[r²SCAN] SrPa2F11 (space group Ibam): unit-cell volume = 1037 Å³, number of formula units Z = 4, volume per atom = 18.52 Å³
[r²SCAN] TaNbCo₆ (space group P4/mmm, no. 123): unit cell volume = 93.42 Å³, number of formula units Z = 1, volume per atom = 11.68 Å³